Calculated properties

1. Pd6Pt8CuMn [Cmmm]: DFT (PBEsol) unit-cell volume (Z = 2) 463.0 Å³, volume per atom 14.47 Å³
2. V16SbSe15 [Cm]: r2SCAN meta-GGA unit-cell volume 1191 Å³, number of atoms in the cell 64
3. AlZnCu2Sr2 [Ibam]: r2SCAN meta-GGA unit cell volume (24 atoms) 574.8 Å³, volume per atom 23.95 Å³
4. Pd2Ba5 [C2/c]: r2SCAN meta-GGA cell volume V 1203 Å³, number of formula units Z 4
5. LiSi2P3 [Imm2]: HISS unit cell volume (12 atoms) 224.1 Å³
6. ZrHfGe2O8 [C222]: CHGNet 0.3.0 (machine-learned potential) volume of the unit cell 306.8 Å³, number of formula units Z 2
7. NiPr2Ge3 [P6/mmm]: r2SCAN meta-GGA unit cell volume 257.8 Å³, number of formula units Z 2
8. SnSc4Mg2Si3 [Amm2]: r2SCAN meta-GGA volume of the conventional unit cell 396.1 Å³, number of atoms in the cell 20
9. sodium metaborate [R-3c]: BLYP unit cell volume (hexagonal axes, 72 atoms) 842.4 Å³, volume per atom 11.70 Å³
10. La2ScIn3Te6 [Cm]: DFT (PBEsol) unit-cell volume (Z = 2) 805.6 Å³
11. ZrOSe [P4/nmm]: DFT (PBEsol) unit cell volume 87.76 Å³, number of formula units Z 2
12. rock-salt silver chloride [Fm-3m]: CHGNet 0.3.0+D3(BJ) (machine-learned potential) volume of the unit cell (8 atoms) 167.2 Å³, volume per atom 20.90 Å³